* rhombohedral Sr₂NI(101̄4) deposited on rhombohedral RbHoSe₂(101̄4): r2SCAN+rVV10 work per unit area to separate the interface into two free surfaces 1.01 J m-2, smallest cross-interface atomic separation 2.34 Å, interface dipole potential step ΔV -1.55 eV
* Cr(110)/FeB-structured TiB(101) interface: r2SCAN+rVV10 reversible work per unit area to separate the interface into two free surfaces 3.93 J m-2, W_ad (capped at 2γ_metal) 3.93 J m-2, contact angle 75 °, equilibrium interface separation d_eq 1.79 Å
* cubic SrPd₂(110) deposited on SiC(110) [F4̄3m]: r2SCAN+rVV10 (remark: this method failed a lab check: work of separation) work per unit area to separate the interface into two free surfaces 2.77 J m-2
* Ru(0001) on WO2(111) (tugarinovite structure): r2SCAN+rVV10 reversible work per unit area to separate the interface into two free surfaces 2.88 J m-2, W_ad (capped at 2γ_metal) 2.88 J m-2, contact angle 96 °, equilibrium interface separation d_eq 1.99 Å
* tetragonal Ti₅Si₄(001) deposited on cubic BaS(100): r2SCAN+rVV10 (remark: this method failed a lab check: work of separation) work per unit area to separate the interface into two free surfaces 1.54 J m-2
* cubic Ir(111) deposited on hexagonal SrPd₅(0001): r2SCAN+rVV10 work per unit area to separate the interface into two free surfaces 4.12 J m-2, smallest cross-interface atomic separation 2.69 Å, contact potential difference Φ(Ir) − Φ(SrPd₅) 0.544 eV
* β-Zr₂N₂S(0001) deposited on TiO₂(101) [I4₁/amd]: r2SCAN+rVV10 work per unit area to separate the interface into two free surfaces 1.00 J m-2, smallest cross-interface atomic separation 1.96 Å, interface dipole potential step ΔV -0.570 eV
* Fm-3m BaTe(100) on R-3m SrZrN2(10-14): r2SCAN+rVV10 work per unit area to separate the interface into two free surfaces 0.584 J m-2, smallest cross-interface atomic separation 2.94 Å, interface dipole potential step ΔV 0.630 eV
* F-43m GaAs(110) on Pm-3m RbCaF3(110): r2SCAN+rVV10 work per unit area to separate the interface into two free surfaces 0.813 J m-2, smallest cross-interface atomic separation 1.93 Å, interface dipole potential step ΔV 1.15 eV
* hexagonal Cr₂AlC(0001) deposited on tetragonal Cu₂CdSiTe₄(110): r2SCAN+rVV10 (remark: this method failed a lab check: work of separation) work per unit area to separate the interface into two free surfaces 2.65 J m-2
* face-centered cubic Ag(100) deposited on rhombohedral TlErS₂(0001), coincidence cell 2: r2SCAN+rVV10 (remark: this method failed a lab check: work of separation) work per unit area to separate the interface into two free surfaces 0.499 J m-2
* cubic YPt₃(100) deposited on cubic TaN(100): r2SCAN+rVV10 work per unit area to separate the interface into two free surfaces 3.32 J m-2, smallest cross-interface atomic separation 2.42 Å, contact potential difference Φ(YPt₃) − Φ(TaN) 2.20 eV
* α-Al(111) deposited on hexagonal TaSi₂(0001): r2SCAN+rVV10 work per unit area to separate the interface into two free surfaces 3.30 J m-2, smallest cross-interface atomic separation 2.72 Å, contact potential difference Φ(Al) − Φ(TaSi₂) -0.21 eV
* rhombohedral RbErS₂(0001) deposited on tetragonal SrMoO₄(112): r2SCAN+rVV10 work per unit area to separate the interface into two free surfaces 0.26 J m-2, smallest cross-interface atomic separation 2.97 Å, interface dipole potential step ΔV -1.91 eV
* hexagonal MoS₂(0001) deposited on trigonal HfSe₂(0001), coincidence cell 2: r2SCAN+rVV10 work per unit area to separate the interface into two free surfaces 0.277 J m-2, smallest cross-interface atomic separation 3.42 Å, interface dipole potential step ΔV 0.0202 eV
* face-centered cubic Au(111) deposited on orthorhombic Ru₄Si₃(001): r2SCAN+rVV10 work per unit area to separate the interface into two free surfaces 2.97 J m-2, smallest cross-interface atomic separation 2.46 Å, contact potential difference Φ(Au) − Φ(Ru₄Si₃) 0.564 eV